First-principles data

Formula, Space group, Functional, Result
NaCu2HfCl8, P-1, r²SCAN+rVV10, exfoliation energy per unit area 11.3 meV/Å²; layer exfoliation energy (ΔE_exf) 48 meV per atom; ionization potential of the 2D sheet 6.64 eV; electron affinity of an isolated layer 6.21 eV
SrAl, P6_3/mmc, r²SCAN+rVV10, exfoliation energy per unit area 44.1 meV/Å²; layer exfoliation energy (ΔE_exf) 193 meV per atom; monolayer density of states at the Fermi level 0.73 per eV per atom; work function of the layer 2.74 eV; monolayer thickness excluding van der Waals radii 4.40 Å
Ba3Te2, R-3m, r²SCAN+rVV10, exfoliation energy per unit area 43.5 meV/Å²; layer exfoliation energy (ΔE_exf) 180 meV per atom; ionization potential of the 2D sheet 2.67 eV
FeCrTe4, P2/m, r²SCAN+rVV10, exfoliation energy per unit area 25.9 meV/Å²; layer exfoliation energy (ΔE_exf) 113 meV per atom; rigid-layer exfoliation energy 32.7 meV/Å²; monolayer density of states at the Fermi level 0.45 per eV per atom; work function of the layer 5.12 eV